HSE06 hybrid DFT run on Fe2Ru5Si (Pbam) (remark: not the ground state) finished: unit-cell volume = 208.2 Å³, number of formula units Z = 2
DFT (PBEsol) run on Hg3SnZnTe5 (#160) finished: unit cell volume (hexagonal axes) = 806.1 Å³, number of formula units Z = 3
DFT (PBEsol) run on SrPtIn (Pnma) finished: unit cell volume = 284.9 Å³, number of atoms in the cell = 12, volume per atom = 23.74 Å³
TM run on Ta7Mo (#65) finished: unit cell volume (Z = 2) = 281.4 Å³
PET-MAD-S 1.6 (machine-learned potential) run on BeCu2F4 (#121) finished: unit cell volume (14 atoms) = 150.0 Å³
r2SCAN meta-GGA run on Cr8Tc (#148) finished: cell volume (hexagonal axes, Z = 3) = 347.8 Å³, volume per atom = 12.88 Å³
r2SCAN meta-GGA run on ScTiNbB6 (#187) finished: unit cell volume (9 atoms) = 82.44 Å³
r2SCAN meta-GGA run on GaAl6BN8 (#115) finished: cell volume V (16 atoms) = 158.5 Å³
SevenNet-0 (machine-learned potential) run on L10 FeNi (P4/mmm) finished: volume of the conventional unit cell (Z = 1) = 22.60 Å³, volume per atom = 11.30 Å³
r2SCAN meta-GGA run on Li3LaSb2 (P-3m1) finished: conventional cell volume (6 atoms) = 139.7 Å³, volume per atom = 23.28 Å³
HISS+SOC run on SrCaPt2Mg (#44) finished: conventional cell volume = 233.9 Å³, number of atoms in the cell = 10
SevenNet-0 (machine-learned potential) run on GaAlBi2 (#115) finished: volume of the unit cell = 134.4 Å³, number of formula units Z = 1